Simulation summary

vdW-DF-C09 run on Cu3Au-type SnPt₃, (111) plane strained biaxially by +0.5% finished: electronic DOS in a window of about ±0.2 eV centered on the Fermi energy = 0.314 states/eV per atom, ⟨v_F⟩ = 3.013 10⁵ m/s, strain energy = 0.881 meV per atom, average in-plane stress (tensile positive) = 1.698 GPa
WC run on intermetallic WRuCoNi (space group Pmmm, orthorhombic) finished: electronic DOS in a window of about ±0.2 eV centered on the Fermi energy = 0.673 states/eV per atom, ⟨v_F⟩ = 2.885 10⁵ m/s, DOS spin polarization near E_F = -29.29 %, largest local spin magnetic moment μ_spin = 0.612 Bohr magnetons